Calculated properties

Ag2AuAsTe4 in P2/m
functional: HSE06 hybrid DFT
theoretical band-gap energy: 0.00 eV

BaMnP2O7 in P-1
functional: HSE06 hybrid DFT
theoretical band-gap energy: 5.60 eV

K3NaSn4O6 in R3
functional: HSE06 hybrid DFT
theoretical band-gap energy: 1.61 eV

Cu2TiS3 in P21/m
functional: HSE06 hybrid DFT
theoretical band-gap energy: 1.22 eV

Ta2NbC3 in Amm2
functional: PBEsol+DMFT
theoretical band-gap energy: 0.00 eV

Cd2Al2Se5 in P-3m1
functional: HSE06+D3
theoretical band-gap energy: 1.34 eV

In6GaAs7 in R3, lattice fixed to that of In6GaP7
functional: TASK
theoretical band-gap energy: 1.33 eV

SrEuAg2S2F2 in P4mm
functional: HSE06 hybrid DFT
theoretical band-gap energy: 1.03 eV

Rb3InBr4 in I4/mmm
functional: HSE06 hybrid DFT
theoretical band-gap energy: 3.31 eV

Ca2CoWO6 in P21/c, spins alternating (001) planes
functional: SOGGA
theoretical band-gap energy: 0.00 eV

Ba6NiCu in P-31c
functional: HSE06 hybrid DFT
theoretical band-gap energy: 0.00 eV

Nb2Ni in P4/nmm
functional: r2SCAN+rVV10
theoretical band-gap energy: 0.00 eV

ScIrS3 in R-3
functional: HSE06 hybrid DFT
theoretical band-gap energy: 1.62 eV

PtRuO4 in I41md
functional: HSE06 hybrid DFT
theoretical band-gap energy: 1.48 eV

C7H20Cl3CoN4O5 in Pc
functional: HSE06 hybrid DFT
theoretical band-gap energy: 4.48 eV

HfNb2TaN4 in P3m1
functional: HSE12+SOC
theoretical band-gap energy: 0.00 eV

cesium chromium triiodide (CsCrI3) in Pbcn
functional: r2SCAN+U+rVV10
theoretical band-gap energy: 1.02 eV

zinc-blende beryllium sulfide in F-43m, uniaxial [110] strain of +2%
functional: HSE06 hybrid DFT
theoretical band-gap energy: 4.02 eV
lab value: unstrained BeS (F-43m): band gap = 5.5 eV

VRh3 in Pm-3m, (111) surface, 6.5 Å film
functional: HSE06 hybrid DFT
theoretical band-gap energy: 0.00 eV

Rh4CdZn4 in I4mm
functional: HSE06 hybrid DFT
theoretical band-gap energy: 0.00 eV

Sr2SnSe5 in P21212
functional: DFT (PBE)
theoretical band-gap energy: 0.93 eV

NbV2Se2S4 in P3m1
functional: HSE06 hybrid DFT
theoretical band-gap energy: 0.00 eV

ScGaAlN3 in P3m1, +1.8% shear strain between [0001] and [11-20]
functional: DFT (PBEsol)
theoretical band-gap energy: 1.22 eV

strontium monofluorophosphate (SrPO3F) in P21/c
functional: HSE06 hybrid DFT
theoretical band-gap energy: 7.33 eV